Simulation summary

compound & space group & method & result \\
\hline
In$_2$SbAs & P$\bar{4}$m2 & SevenNet-l3i5 (machine-learned potential) & volume of the conventional unit cell 131.9 Å³; number of atoms in the cell 4 \\
Ga$_2$Al$_2$AsSb$_3$ & R3m & MACE-MPA-0 (machine-learned potential) & unit cell volume (hexagonal axes) 680.9 Å³; number of atoms in the cell 24 \\
NbAg$_2$ & P6/mmm & TPSS & volume of the unit cell 51.08 Å³; number of formula units Z 1 \\
PdIn & C2/m & MACE-MPA-0 (machine-learned potential) & volume of the unit cell 386.2 Å³; number of atoms in the cell 20; volume per atom 19.31 Å³ \\
Ni$_3$In & I4/mmm & OFR2 & cell volume 99.74 Å³; number of atoms in the cell 8 \\
BaSrSnO$_4$ & Cmcm & MACE-MPA-0 (machine-learned potential) & cell volume 453.3 Å³; number of atoms in the cell 28 \\
ZrSe5 & Cmcm & rev-vdW-DF2 & unit cell volume 629.0 Å³; number of formula units Z 4 \\
BiAlGeO$_5$ & C2/c & DFT (r2SCAN) & unit cell volume (Z = 4) 377.0 Å³ \\
c-BP & - & DFT (r2SCAN) & unit cell volume (8 atoms) 93.36 Å³ \\
InGa3As4 & P-43m & revTPSS & unit cell volume 193.8 Å³; number of formula units Z 1 \\
Pb4Cd2Te5Se & C2/m & PBE0 & unit cell volume 759.4 Å³; number of atoms in the cell 24 \\
Cu2ZnO2 & P41212 & DFT (r2SCAN) & cell volume V 240.4 Å³; number of atoms in the cell 20; volume per atom 12.02 Å³ \\
In$_2$Ga$_3$N$_5$ & P2$_1$ & DFT (r2SCAN) & cell volume V 1031 Å³; number of formula units Z 8 \\
Ba$_2$Al$_3$ & C2/c & DFT (r2SCAN) & volume of the conventional unit cell 626.4 Å³; number of formula units Z 4; volume per atom 31.32 Å³ \\
SrIn$_2$As$_2$ & P6$_3$/mmc & DFT-PBEsol & unit cell volume 279.6 Å³; number of atoms in the cell 10; volume per atom 27.96 Å³ \\
GaAl$_2$P$_3$ & Cm & DFT-PBE & volume of the unit cell (24 atoms) 501.3 Å³ \\
BaGeSe$_2$ & Pmc2$_1$ & r2SCAN+rVV10 & unit cell volume 230.0 Å³; number of formula units Z 2; volume per atom 28.75 Å³ \\
AlAsO$_4$ & P3$_2$21 & SevenNet-l3i5+D3(BJ) (machine-learned potential) & unit cell volume 246.4 Å³; number of atoms in the cell 18 \\
CoPd & P6$_3$/mmc & PET-OMat-S (machine-learned potential) & cell volume V (4 atoms) 53.43 Å³ \\
ZrRhPd$_2$ & P4/mmm & DFT (r2SCAN) & volume of the conventional unit cell (4 atoms) 62.80 Å³ \\
Cs$_3$Au$_2$Br & Immm & DFT (r2SCAN) & unit cell volume 582.5 Å³; number of formula units Z 2 \\
SrMg$_2$CrN$_4$ & Pmn2$_1$ & DFT (r2SCAN) & conventional cell volume 218.2 Å³; number of formula units Z 2; volume per atom 13.64 Å³ \\
C14 ZrAl$_2$ & - & DFT-PBEsol & volume of the conventional unit cell (12 atoms) 208.2 Å³ \\
RbAu & F$\bar{4}$3m & r2SCAN+rVV10 & cell volume V (Z = 4) 453.0 Å³ \\